{"compound": "Pd2CuZn6", "space_group": "P6/mmm", "method": "DFT-r2SCAN", "ΔE_hull [meV/atom]": 94, "E_coh [eV atom⁻¹]": 2.57, "DOS at the Fermi level [per eV per atom]": 0.32, "Sommerfeld parameter γ from the bare DOS at EF [mJ/(mol K²)]": 6.84, "density ρ [g/cc]": 9.00}
{"compound": "LaFeAl4", "space_group": "P21/m", "method": "DFT-r2SCAN", "ΔE_hull [meV/atom]": 97, "E_coh [eV atom⁻¹]": 4.14, "DOS at the Fermi level [per eV per atom]": 0.38, "Sommerfeld parameter γ from the bare DOS at EF [mJ/(mol K²)]": 5.40, "density ρ [g/cc]": 4.45}